crystal; symmetry; theory; result
ZrCo5; F-43m; DFT-PBEsol; cell volume (Z = 4) 290.9 Å³
Sn3XeO40H88Cl24; P-1; r²SCAN+rVV10; "cell volume 1744 Å³; number of formula units Z 1"
wurtzite cadmium monoxide; P63mc; DFT (LDA); volume of the conventional unit cell (Z = 2) 62.06 Å³
Rb2PdO2; Immm; r²SCAN+rVV10; volume of the unit cell (Z = 2) 174.9 Å³
Al3NiPt; P3m1; HSE12; "conventional cell volume 73.60 Å³; number of formula units Z 1; volume per atom 14.72 Å³"
Li3YIn4; R-3m; DFT-r2SCAN; "cell volume (hexagonal axes) 514.1 Å³; number of formula units Z 3"
Cs3PdF5; Pnma; DFT-r2SCAN; "cell volume V (Z = 4) 895.3 Å³; volume per atom 24.87 Å³"
C2H6Br5SeTa; Cmc21; rVV10; unit cell volume (60 atoms) 1175 Å³
Sr2La3C10; I4/mmm; DFT-r2SCAN; cell volume V (Z = 2) 529.2 Å³
SnSiS2Se2; C2; MACE-MPA-0 (machine-learned potential); "volume of the conventional unit cell 338.6 Å³; number of formula units Z 2"
Fe3V3O10; P-1; r²SCAN+U; cell volume V (16 atoms) 165.6 Å³
In3AlN4; P-43m; DFT-r2SCAN; "cell volume V 113.2 Å³; number of formula units Z 1"
AlTaO4 (aluminum orthotantalate); Pc; DFT-PBEsol; "unit cell volume 116.5 Å³; number of formula units Z 2; volume per atom 9.712 Å³"
Pt6ZnAl; P4/mmm; PET-OMat-S (machine-learned potential); "cell volume V (8 atoms) 120.6 Å³; volume per atom 15.08 Å³"
antiperovskite Ca3PbO; Pm-3m; r²SCAN+rVV10; "unit-cell volume 113.1 Å³; number of formula units Z 1; volume per atom 22.62 Å³"
B2 TiRu; -; DFT-PBE; cell volume V (Z = 1) 29.21 Å³
CaMg3Hf4Co6; Pm; PET-OMat-S (machine-learned potential); unit cell volume (14 atoms) 235.1 Å³
La16Ti15ReGe16; I-42m; DFT-r2SCAN; "unit cell volume 2266 Å³; number of atoms in the cell 96"
HfZr3Zn2N2; Cm; DFT-HSE06; unit cell volume (16 atoms) 255.9 Å³
Mg32InBi26; P-31m; r²SCAN+rVV10; volume of the conventional unit cell (59 atoms) 1688 Å³
TiRhPtZn; I-4m2; DFT-r2SCAN; unit-cell volume (8 atoms) 114.2 Å³
Pd2B; Pbcn; DFT-r2SCAN; "conventional cell volume 152.4 Å³; number of formula units Z 4"
In2Ga4AsP3BiSb; C2; DFT-PBEsol; "cell volume V 607.2 Å³; number of atoms in the cell 24; volume per atom 25.30 Å³"
VMoP2; Imm2; TM; "unit cell volume 109.0 Å³; number of formula units Z 2; volume per atom 13.62 Å³"